Calculated properties

monoclinic ordered Hf2CuAs0.5P0.5 in Pm, No. 6
functional: r2SCAN
unscreened plasma energy of free electrons: 3.93 eV
least unscreened plasma energy over polarisations: 2.45 eV
lowest plasmon: 18.58 eV
sunlight absorbed by an opaque piece: 51 %
daylight through a 10 nm film: 33 %
width of hyperbolic range: 0.00 eV

L10 Ni2FeGa in I4/mmm
functional: r2SCAN
unscreened plasma energy of free electrons: 6.55 eV
least unscreened plasma energy over polarisations: 6.44 eV
lowest plasmon: 16.51 eV
sunlight absorbed by an opaque piece: 38 %
daylight through a 10 nm film: 20 %
width of hyperbolic range: 0.00 eV

tetragonal Au7Ba2Sb in P-4m2, No. 115
functional: r2SCAN
unscreened plasma energy of free electrons: 3.73 eV
least unscreened plasma energy over polarisations: 2.20 eV
plasmonic quality −ε1/ε2 at 633 nm: 0.34
sunlight absorbed by an opaque piece: 42 %
daylight through a 10 nm film: 32 %
width of hyperbolic range: 0.00 eV

tetragonal Bi2LaMg in P4/mmm, No. 123
functional: r²SCAN+rVV10
unscreened plasma energy of free electrons: 6.59 eV
least unscreened plasma energy over polarisations: 5.23 eV
lowest plasmon: 13.38 eV
plasmonic quality −ε1/ε2 at 633 nm: 0.40
sunlight absorbed by an opaque piece: 33 %
daylight through a 10 nm film: 40 %

tetragonal CuLa2Zn in P4/mmm, No. 123
functional: r2SCAN
unscreened plasma energy of free electrons: 4.59 eV
lowest plasmon: 11.63 eV
plasmonic quality −ε1/ε2 at 633 nm: 0.12
sunlight absorbed by an opaque piece: 38 %
daylight through a 10 nm film: 24 %
width of hyperbolic range: 0.00 eV

rhombohedral In2Rh3Ti2 in R-3m, No. 166
functional: r2SCAN
unscreened plasma energy of free electrons: 3.38 eV
least unscreened plasma energy over polarisations: 3.13 eV
lowest plasmon: 12.00 eV
sunlight absorbed by an opaque piece: 48 %
daylight through a 10 nm film: 23 %
width of hyperbolic range: 0.00 eV

tetragonal Hg3Zr5 in P4/mmm, No. 123
functional: r2SCAN
unscreened plasma energy of free electrons: 3.81 eV
least unscreened plasma energy over polarisations: 2.68 eV
lowest plasmon: 13.58 eV
sunlight absorbed by an opaque piece: 42 %
daylight through a 10 nm film: 24 %
width of hyperbolic range: 0.00 eV

tetragonal CoSc2Sn2 in I41/amd, No. 141
functional: r2SCAN
unscreened plasma energy of free electrons: 1.65 eV
least unscreened plasma energy over polarisations: 1.56 eV
lowest plasmon: 14.59 eV
sunlight absorbed by an opaque piece: 48 %
daylight through a 10 nm film: 23 %
width of hyperbolic range: 0.00 eV

cubic CuInMnNi in F-43m, No. 216
functional: r2SCAN
unscreened plasma energy of free electrons: 6.85 eV
lowest plasmon: 13.35 eV
plasmonic quality −ε1/ε2 at 633 nm: 0.47
sunlight absorbed by an opaque piece: 36 %
daylight through a 10 nm film: 40 %
mean interband ε2 from 800 to 2500 nm: 14

orthorhombic BaGe4LaNi2 in Amm2, No. 38
functional: r2SCAN
unscreened plasma energy of free electrons: 4.15 eV
least unscreened plasma energy over polarisations: 2.85 eV
lowest plasmon: 12.62 eV
sunlight absorbed by an opaque piece: 48 %
daylight through a 10 nm film: 35 %
width of hyperbolic range: 0.00 eV

tetragonal Pd6SrTi in P4/mmm, No. 123
functional: r2SCAN
unscreened plasma energy of free electrons: 3.19 eV
least unscreened plasma energy over polarisations: 2.99 eV
lowest plasmon: 8.64 eV
plasmonic quality −ε1/ε2 at 633 nm: 0.18
sunlight absorbed by an opaque piece: 43 %
daylight through a 10 nm film: 20 %

hexagonal NiP2Sc2 in P63/mmc, No. 194
functional: r2SCAN
unscreened plasma energy of free electrons: 2.74 eV
least unscreened plasma energy over polarisations: 1.88 eV
lowest plasmon: 17.78 eV
sunlight absorbed by an opaque piece: 55 %
daylight through a 10 nm film: 33 %
width of hyperbolic range: 0.18 eV

hexagonal RhSr in P63/mmc, No. 194
functional: r2SCAN
unscreened plasma energy of free electrons: 4.87 eV
least unscreened plasma energy over polarisations: 1.55 eV
lowest plasmon: 8.42 eV
interband onset: 0.45 eV
plasmonic quality −ε1/ε2 at 633 nm: 0.37
sunlight absorbed by an opaque piece: 49 %

monoclinic Ba2Bi5Sn4 in C2/m, No. 12
functional: r²SCAN+rVV10
unscreened plasma energy of free electrons: 3.95 eV
least unscreened plasma energy over polarisations: 3.05 eV
lowest plasmon: 11.15 eV
plasmonic quality −ε1/ε2 at 633 nm: 0.46
sunlight absorbed by an opaque piece: 33 %
daylight through a 10 nm film: 22 %

tetragonal Ni2Si in P4/nmm, No. 129
functional: r2SCAN
unscreened plasma energy of free electrons: 3.34 eV
least unscreened plasma energy over polarisations: 3.05 eV
lowest plasmon: 19.10 eV
plasmonic quality −ε1/ε2 at 633 nm: 0.05
sunlight absorbed by an opaque piece: 42 %
daylight through a 10 nm film: 24 %
lab value: Ni2Si (Pnma): plasma energy = 2.4 eV (optical)

hexagonal ordered Ti2In0.5Ga0.5C in P-6m2, No. 187
functional: r2SCAN
unscreened plasma energy of free electrons: 3.71 eV
least unscreened plasma energy over polarisations: 1.69 eV
lowest plasmon: 15.69 eV
sunlight absorbed by an opaque piece: 48 %
daylight through a 10 nm film: 22 %
width of hyperbolic range: 0.00 eV

hexagonal N3SnZr4 in P63/mmc, No. 194
functional: r2SCAN
unscreened plasma energy of free electrons: 4.24 eV
least unscreened plasma energy over polarisations: 3.43 eV
lowest plasmon: 14.88 eV
plasmonic quality −ε1/ε2 at 633 nm: 0.26
sunlight absorbed by an opaque piece: 36 %
daylight through a 10 nm film: 21 %

monoclinic Bi2F8Rb in C2/m, No. 12
functional: r2SCAN
unscreened plasma energy of free electrons: 1.69 eV
least unscreened plasma energy over polarisations: 0.99 eV
lowest plasmon: 1.37 eV
interband onset: 3.85 eV
width of clear window above plasmon: 2.48 eV
sunlight absorbed by an opaque piece: 83 %

orthorhombic CaInPtSn in Cmc21, No. 36
functional: r2SCAN
unscreened plasma energy of free electrons: 4.32 eV
least unscreened plasma energy over polarisations: 3.87 eV
lowest plasmon: 12.36 eV
sunlight absorbed by an opaque piece: 43 %
daylight through a 10 nm film: 28 %
width of hyperbolic range: 0.00 eV

tetragonal GeS4Sc5 in I4/m, No. 87
functional: r2SCAN
unscreened plasma energy of free electrons: 4.82 eV
least unscreened plasma energy over polarisations: 4.62 eV
lowest plasmon: 18.89 eV
sunlight absorbed by an opaque piece: 50 %
daylight through a 10 nm film: 48 %
width of hyperbolic range: 0.00 eV

tetragonal Ba2CaMg3Sn4 in P-4m2, No. 115
functional: r2SCAN
unscreened plasma energy of free electrons: 3.56 eV
least unscreened plasma energy over polarisations: 0.47 eV
lowest plasmon: 10.89 eV
sunlight absorbed by an opaque piece: 50 %
daylight through a 10 nm film: 25 %
width of hyperbolic range: 0.80 eV

VMo2 in Cmcm
functional: r2SCAN
unscreened plasma energy of free electrons: 6.57 eV
least unscreened plasma energy over polarisations: 6.00 eV
lowest plasmon: 11.12 eV
plasmonic quality −ε1/ε2 at 633 nm: 0.04
sunlight absorbed by an opaque piece: 34 %
daylight through a 10 nm film: 14 %

orthorhombic Ga4Ni5Sr2 in Fmmm, No. 69
functional: r2SCAN
unscreened plasma energy of free electrons: 3.15 eV
least unscreened plasma energy over polarisations: 2.21 eV
lowest plasmon: 12.91 eV
plasmonic quality −ε1/ε2 at 633 nm: 0.52
sunlight absorbed by an opaque piece: 41 %
daylight through a 10 nm film: 42 %

Sr2Cu4Al5 in Fmmm
functional: r2SCAN
unscreened plasma energy of free electrons: 4.50 eV
least unscreened plasma energy over polarisations: 4.38 eV
lowest plasmon: 13.11 eV
plasmonic quality −ε1/ε2 at 633 nm: 0.33
sunlight absorbed by an opaque piece: 38 %
daylight through a 10 nm film: 25 %

tetragonal As2SeSiY4 in I-4m2, No. 119
functional: r2SCAN
unscreened plasma energy of free electrons: 1.89 eV
lowest plasmon: 16.18 eV
sunlight absorbed by an opaque piece: 62 %
daylight through a 10 nm film: 42 %
width of hyperbolic range: 0.00 eV
mean interband ε2 from 800 to 2500 nm: 14

tetragonal Fe2RhSi in P4mm, No. 99
functional: r2SCAN
unscreened plasma energy of free electrons: 4.25 eV
least unscreened plasma energy over polarisations: 3.68 eV
lowest plasmon: 20.15 eV
plasmonic quality −ε1/ε2 at 633 nm: 0.11
sunlight absorbed by an opaque piece: 42 %
daylight through a 10 nm film: 23 %

Sr2Pd3Al4Ge in P-4m2
functional: r2SCAN
unscreened plasma energy of free electrons: 4.41 eV
least unscreened plasma energy over polarisations: 2.06 eV
lowest plasmon: 12.56 eV
plasmonic quality −ε1/ε2 at 633 nm: 0.75
sunlight absorbed by an opaque piece: 32 %
daylight through a 10 nm film: 30 %

rhombohedral Ba2NiRhZn6 in R-3m, No. 166
functional: r2SCAN
unscreened plasma energy of free electrons: 2.62 eV
least unscreened plasma energy over polarisations: 2.21 eV
sunlight absorbed by an opaque piece: 50 %
daylight through a 10 nm film: 32 %
mean interband ε2 from 800 to 2500 nm: 25

La5Cu4AuAl15 in I4mm
functional: r2SCAN
unscreened plasma energy of free electrons: 4.08 eV
least unscreened plasma energy over polarisations: 3.44 eV
lowest plasmon: 13.38 eV
plasmonic quality −ε1/ε2 at 633 nm: 0.10
sunlight absorbed by an opaque piece: 40 %
daylight through a 10 nm film: 19 %

YbO in Fm-3m
functional: r2SCAN
unscreened plasma energy of free electrons: 1.13 eV
lowest plasmon: 14.35 eV
sunlight absorbed by an opaque piece: 61 %
daylight through a 10 nm film: 58 %
mean interband ε2 from 800 to 2500 nm: 18

HfOs in Pm-3m
functional: r2SCAN
unscreened plasma energy of free electrons: 4.00 eV
lowest plasmon: 15.65 eV
sunlight absorbed by an opaque piece: 50 %
daylight through a 10 nm film: 16 %
mean interband ε2 from 800 to 2500 nm: 9.9

tetragonal Ag2Ca5Sn in I4/mcm, No. 140
functional: r2SCAN
unscreened plasma energy of free electrons: 2.02 eV
least unscreened plasma energy over polarisations: 1.96 eV
lowest plasmon: 10.35 eV
plasmonic quality −ε1/ε2 at 633 nm: 0.53
sunlight absorbed by an opaque piece: 41 %
daylight through a 10 nm film: 39 %